First-principles data

| crystal | space group | theory | result |
|---|---|---|---|
| Ti3RhZn2 | P4mm | r2SCAN | field gradient Vzz (Rh) -9.36 ×10²¹ V/m²; field gradient's asymmetry (Rh) 0.00 |
| Ca2Ag17 | R-3m | r2SCAN | field gradient Vzz (Ca) 0.82 ×10²¹ V/m²; field gradient's asymmetry (Ca) 0.00; quadrupole coupling size (Ca) 0.806 MHz; highest NQR line (Ca) 0.173 MHz |
| CeSeCl | P21/c | r²SCAN+rVV10 | field gradient Vzz (Se) 1.40 ×10²¹ V/m²; field gradient's asymmetry (Se) 0.62; field gradient Vzz (Cl) -4.38 ×10²¹ V/m²; field gradient's asymmetry (Cl) 0.78; quadrupole coupling size (Cl) 8.65 MHz; highest NQR line (Cl) 4.74 MHz |
| NaAcCd2O4 | I4/mmm | r2SCAN | field gradient Vzz (Na) -0.63 ×10²¹ V/m²; field gradient's asymmetry (Na) 0.00; quadrupole coupling size (Na) 1.57 MHz; highest NQR line (Na) 0.787 MHz; field gradient Vzz (Cd) -0.59 ×10²¹ V/m²; field gradient's asymmetry (Cd) 0.00 |